Calculated properties

formula & symmetry & system & functional & remark & result \\
\hline
CsLiHgTe2 & I-4m2 & Li vacancy, in the growth that favours it most & r2SCAN+rVV10 with HSE06 band edges & further charges may be stable & formation energy with Fermi level at valence band top (charge 0) 0.76 eV; formation energy with Fermi level at valence band top (charge -1) 0.96 eV \\
RbSbS2 & P-1 & Rb vacancy, site 2i at 0.21 0.89 0.08, in the growth that favours it most & r2SCAN+rVV10 with HSE06 band edges & - & formation energy with Fermi level at valence band top (charge +1) 0.18 eV; formation energy with Fermi level at valence band top (charge -1) 1.66 eV \\